First-principles data

| compound | symmetry | system | method | remark | result | experiment |
|---|---|---|---|---|---|---|
| CuPSe₂ | Pnma, No. 62 | - | r²SCAN | - | average interband ε₂ between 800 and 2500 nm 5.5 | - |
| BTiW | Cmcm, No. 63 | - | r²SCAN | - | imaginary dielectric function ε_2 (interband only) at 0.5 eV 34; imaginary dielectric function ε_2 (interband only) at 0.75 eV 29; imaginary dielectric function ε_2 (interband only) at 1 eV 22; imaginary dielectric function ε_2 (interband only) at 1.25 eV 28; imaginary dielectric function ε_2 (interband only) at 1.5 eV 24; imaginary dielectric function ε_2 (interband only) at 2 eV 24 | - |
| AlGe₃S₂₁Y₉ | R3, No. 146 | - | r²SCAN | - | static ε_r 15.2 | - |
| Co₄(C₂O₄)(PO₄)₂·2H₂O | P2₁/c, No. 14 | - | HSE | - | maximum absolute local magnetic moment on Co (atomic-sphere integration) 2.61 Bohr magnetons | - |
| CuHfS₄Sc | Imma, No. 74 | hole transport | HSE06 + spin-orbit coupling | - | Seebeck coefficient S at room temperature and doping concentration 1e+18 cm⁻³ 484 μV K⁻¹; Seebeck coefficient S at room temperature and doping concentration 1e+19 cm⁻³ 296 μV K⁻¹; Seebeck coefficient S at room temperature and doping concentration 1e+20 cm⁻³ 149 μV K⁻¹; Seebeck coefficient S at room temperature and doping concentration 1e+21 cm⁻³ 45 μV K⁻¹ | - |
| BiIMgO₆ | P312, No. 149 | - | r²SCAN | - | convex hull distance ΔE_hull 0.0 meV per atom; cohesive energy (E_coh) 3.74 eV per atom; calculated density 6.49 g/cm³; spin-orbit-corrected formation energy per atom -1.187 eV per atom | - |
| MgTaPtAu | P4mm | 1 + 1 superlattice | TPSS | - | formation energy per atom -0.47 eV per atom | - |
| Bi₄FeS₇ | C2/m, No. 12 | - | r²SCAN | - | elastic stiffness C46 -0.1 GPa | - |
| wurtzite silicon carbide | - | - | G0W0+BSE | - | index of refraction at 589 nm (excitons included) 2.745 | refractive index = 2.6686 (2H, at 500 nm) |
| Mg₂Se₄Sn | I4̄2m, No. 121 | - | GGA-PBEsol | - | C13 23.75 GPa; C33 34.71 GPa; C44 19.51 GPa; ν_H 0.307; polycrystalline longitudinal sound velocity 3.088 km s⁻¹; shear sound speed (polycrystalline) 1.628 km s⁻¹ | - |
| Cl₇Cs₂KPb₂ | I4/mmm, No. 139 | - | r2SCAN + spin-orbit coupling | - | spin splitting ΔE_VB 0.00 meV; VB spin-splitting coefficient α 0.00 eV Å; spin splitting Δ_CB 0.00 meV; conduction-band spin-splitting coefficient α 0.00 eV Å | - |
| CsLiS₃Ti | Cmcm, No. 63 | - | r²SCAN | - | convex hull distance ΔE_hull 17 meV per atom; cohesive energy (E_coh) 4.22 eV per atom; calculated density 3.26 g/cm³ | - |
| AuPd₆Ta | P4/mmm, No. 123 | - | r²SCAN | - | shear modulus 70.7 GPa; Young's modulus 189 GPa; Poisson ratio 0.34; calculated density 13.7 g/cm³; bulk modulus of elasticity 192 GPa; universal elastic anisotropy index 0.70 | - |
| rubidium telluride (Rb₂Te) | P4/nmm, No. 129 | - | GGA-PBEsol | - | lowest q = 0 optical phonon frequency ν_opt (minus sign if imaginary) 30.71 cm-1 | - |
| Mg3Y4Ru2 | P2/m | (110) surface, 10.2 Å film | HSE | - | work function Φ 3.12 eV | - |
| Pt2Ni3 | R-3m | - | GGA-PBEsol | - | calculated density 14.94 g/cm³; ⟨d_NN⟩ 2.533 angstrom; unit cell dimension a 2.649 angstrom; unit-cell parameter c 31.07 angstrom; mean Ni-site bond distance (CN = 12) 2.599 angstrom | - |
| geikielite (MgTiO3) | R-3 | Pm on Mg's site | HSE | further charges may be stable; 4f levels left out | E(+/0) - E_VBM 4.37 eV; E_CBM - E(+/0) 0.94 eV | - |
| Ca₂Fe₇O₁₁ | C2/m, No. 12 | - | r2SCAN+U | - | conduction-band effective mass 2.90 m₀ | - |
| ISeY | Pmmn, No. 59 | - | r2SCAN+rVV10 | - | layer thickness z_max − z_min from atomic coordinates 6.66 angstrom; d_interlayer (bulk) 8.85 angstrom; d_min (interlayer, atom to atom) 4.19 angstrom | - |
| O₄PtSr₂ | Cmmm, No. 65 | - | SevenNet-l3i5 (machine-learned potential) | - | lowest q = 0 optical phonon frequency ν_opt (minus sign if imaginary) 92.24 cm-1 | - |
| Cl₂CoH₂MgO₂ | P3m1, No. 156 | - | r2SCAN+U+rVV10 | - | convex hull distance ΔE_hull 30 meV per atom; calculated density 3.13 g/cm³ | - |
| AsPS₄ | P1̄, No. 2 | - | r2SCAN+rVV10 | - | mean net atomic charge of As from Bader analysis 0.96 e; mean net atomic charge of P from Bader analysis 1.63 e; mean net atomic charge of S from Bader analysis -0.65 e | - |
| La₂O₅Pd₂ | P4₂/m, No. 84 | C substitutional on O, lattice site 8k, frac. coords. 0.2 0.59 0.24, growth environment most conducive to this defect | r2SCAN with HSE06 band edges | - | formation energy E_f of the defect with charge +2 for a Fermi level at the top of the valence band 4.98 eV; formation energy E_f of the defect with charge +1 for a Fermi level at the top of the valence band 6.17 eV; formation energy E_f of the defect with charge 0 for a Fermi level at the top of the valence band 7.10 eV; formation energy E_f of the defect with charge -1 for a Fermi level at the top of the valence band 9.12 eV; formation energy E_f of the defect with charge -2 for a Fermi level at the top of the valence band 12.89 eV | - |
| Ag₃P₂S₈Y | C2/c, No. 15 | - | r²SCAN | - | electron DOS effective mass 1.5 m₀; N_C (300 K) 4.5e+19 cm^-3; energy separation to the next conduction band 0.00 eV; valence-band hole effective mass 4.1 m₀; hole DOS mass m_dh 6.7 m₀; effective density of states in the valence band at room temperature 4.3e+20 cm^-3 | - |